Simulation summary

alpha-PbO2-type germania, vacant oxygen site by DD-RSH-CAM (remark: further charges may be stable) -> (+2/0) level relative to the valence band maximum 3.93 eV, (+2/0) level's depth below the conduction band minimum 1.32 eV
ScMg₃Ag₂ [Pmc2₁] by r²SCAN -> optical absorption per unit volume of a small spherical particle in water between 400 and 700 nm 17 μm²/μm³, optical absorption per unit volume of a small spherical particle in water between 700 and 1350 nm 3.7 μm²/μm³
Y₂Fe₂Si₂C(100) [C2/m], terminated by a half-occupied layer of C over Y by r²SCAN -> surface energy per unit area 2.13 J/m²
Ra₂Pa₂O₇ [Imma] by r²SCAN -> K0 108 GPa
Ti3Se2 [I4/mmm] by r²SCAN+rVV10 -> mean atoms-in-molecules (AIM) charge on Ti 0.79 e, mean atoms-in-molecules (AIM) charge on Se -1.19 e
HfTiNi2W2 [Imm2] by PET-OMat-S (machine-learned potential) (remark: without LO-TO splitting) -> maximum zone-center phonon frequency (no LO-TO splitting) 296 cm^-1
AgZnInSe3 [Cm] by the study of doping limits (r²SCAN+rVV10, against HSE06's band edges) -> n-type doping limit below the conduction band minimum 0.04 eV, lowest Fermi level attainable by p-type doping, referenced to the VBM 0.09 eV, doping limit (lesser of n-type and p-type) 0.04 eV
CrMoSe₂S₂ [P-6m2] by r²SCAN+rVV10 -> largest spin magnetic moment in an atom-centered sphere 2.07 Bohr magnetons
Rb₄ZnSb₂ [R-3m], 300 K by r²SCAN+rVV10 -> 3rd-order/2nd-order force ratio in percent for thermal displacements with classical statistics 28, percentage share of four-phonon interactions in the scattering of heat-conducting phonons 14, percentage of κ_lat carried by phonon coherences 10
MoVSn2S8 [P3m1] by HSE06+D3(BJ) -> DOS within ~0.4 eV of EF 0.082 states/eV per atom, maximum local spin moment 1.223 Bohr magnetons
KScVCl₆ [P-31c] by r²SCAN+U+rVV10 -> spacing between the uppermost valence band and the next one of like spin 0.00 eV, ΔE to VB top of opposite spin 2.39 eV
chalcopyrite ZGP(110) by r²SCAN -> surface energy per unit area 0.89 J/m²
BaPd₃Bi [Imma] by r²SCAN+rVV10 -> reflectance at 450 nm 48 %, reflectance at 550 nm 50 %, reflectance at 633 nm 51 %, reflectance at 650 nm 51 %
Ta3SBr7 [Cm], O on Br's site, site 4b at 0.18 0.25 0.27 by r²SCAN+rVV10 with HSE06 band edges -> (+1/0) level relative to the valence band maximum 0.35 eV, (+1/0) level's depth below the conduction band minimum 1.23 eV, (0/-1) level relative to the valence band maximum 1.25 eV, (0/-1) level's depth below the conduction band minimum 0.33 eV
two-layer pseudowollastonite (CaSiO3) [C2/c], O vacancy, site 8f at 0.23 0.4 0.39 by r²SCAN with HSE06 band edges (remark: further charges may be stable) -> zero-phonon line energy E_ZPL for capture of an electron by the defect with charge +1 3.49 eV, lattice reorganization energy λ (e⁻ capture, initial q = +1) 1.60 eV, mean phonon energy ħω for electron capture at q = +1 71 meV, lower bound on the Huang–Rhys factor S for electron capture in charge state +1 22.5, classical barrier for nonradiative electron capture in the +1 charge state 0.56 eV, emission maximum assuming radiative electron capture by a center of charge +1 1.89 eV
a-Si₀.₆₂Mg₀.₁₇Ba₀.₁₁Al₀.₁O₁.₂₁N₀.₃ by r²SCAN+rVV10 (remark: a learned potential made the glass; this method failed its lab check; its conductivities tend to be low) -> AF thermal conductivity at 100 K 0.408 W m⁻¹ K⁻¹, AF thermal conductivity at 150 K 0.591 W m⁻¹ K⁻¹, AF thermal conductivity at 200 K 0.720 W m⁻¹ K⁻¹, AF thermal conductivity at 250 K 0.812 W m⁻¹ K⁻¹, AF thermal conductivity at 400 K 0.970 W m⁻¹ K⁻¹, AF thermal conductivity at 500 K 1.02 W m⁻¹ K⁻¹
a-HfO₂–SiO₂–Lu₂O₃ (61.1 mol% HfO₂, 33.7 mol% SiO₂, 5.3 mol% Lu₂O₃) by r²SCAN with HSE06's shift (remark: a learned potential made the glass) -> calculated optical gap E_opt from Tauc extrapolation 5.700 eV, refractive index at 633 nm 1.882
Ta5CrRu4 [P4/mmm] by r²SCAN -> electronic density of states at the Fermi level N(EF) 0.42 per eV per atom
Al₂MoO₆ [P4₂/mnm] by r²SCAN -> frequency of the strongest IR mode 349 cm^-1, integrated IR intensity (strongest peak) 3338 km/mol, infrared intensity sum 13333 km/mol, highest longitudinal-optic (LO) polar mode frequency 851 cm^-1
La2YMg [I4/mmm] by r²SCAN -> intraband plasma frequency 1.88 eV, root mean square (RMS) electron velocity on the Fermi surface 2.29 ×10⁵ m/s, bulk resistivity × electron mean free path 34.2 ×10⁻¹⁶ Ω m², ħω_p,min 1.72 eV, largest intraband plasma frequency 1.95 eV, product of resistivity and electron mean free path along the most favourable axis 31.7 ×10⁻¹⁶ Ω m²
K₂CdBr₂Cl₂ [C2/m] by GGA-PBEsol -> me* 0.36 m_e
CsLiTl2Cl8 [R32] by HSE06 -> calculated direct band gap 3.56 eV, calculated band gap with SOC 3.48 eV, calculated minimum direct band gap with spin-orbit coupling 3.54 eV
RhPtZn [Cm] by r²SCAN -> unscreened Drude plasma frequency ħω_p 5.80 eV, minimum unscreened ħω_p over polarizations 4.68 eV, lowest plasmon energy ħω_pl 21.27 eV, negative of the ratio of the real to the imaginary part of the permittivity at 633 nm 0.62, opaque-surface solar absorptance α_sol 28 %, luminous transmittance of a 10 nm thick film 21 %
spinel zinc gallate [Fd-3m] by CHGNet 0.3.0 (machine-learned potential) -> mean atomic volume 10.8 A^3/atom
W₂Mn₂Fe₂GaAl [P-4m2] by r²SCAN with spin–orbit coupling -> orbital moment of Fe for c-axis magnetisation 0.093 Bohr magnetons, mL(Fe) with spins along the a direction 0.069 Bohr magnetons
Mg₂GaTi₉N₁₂ [P-3m1] by r²SCAN -> ρ_calc 5.22 g cm⁻³, energy relative to competing phases 71 meV per atom, crystal binding energy relative to isolated atoms 6.07 eV atom⁻¹, N(EF) 0.30 per eV per atom
La₃RhAl [C2/m] by r²SCAN -> G-modulus 15.7 GPa, Young's modulus E 41.9 GPa, Poisson's ratio 0.34, ρ_calc 6.29 g cm⁻³, bulk modulus of elasticity 42.3 GPa, universal anisotropy 1.5
KPuCl₅ [C2/c] by r²SCAN+rVV10 -> electron effective mass along [001] 7.7 m_e
potassium hexafluoroaurate [R-3] by GGA-PBEsol -> formation energy per atom -1.55 eV atom⁻¹
CrFeIr₂ [Pmmm] by r²SCAN -> intraband plasma frequency 4.01 eV, root mean square (RMS) electron velocity on the Fermi surface 4.16 ×10⁵ m/s, bulk resistivity × electron mean free path 13.5 ×10⁻¹⁶ Ω m², ħω_p,min 3.95 eV, largest intraband plasma frequency 4.05 eV, product of resistivity and electron mean free path along the most favourable axis 12.9 ×10⁻¹⁶ Ω m²
MnPd14Te [Amm2] by r²SCAN -> calculated bandgap energy 0.00 eV
Heusler Co2MnSi [Fm-3m], (331) surface by r²SCAN -> electron work function 4.34 eV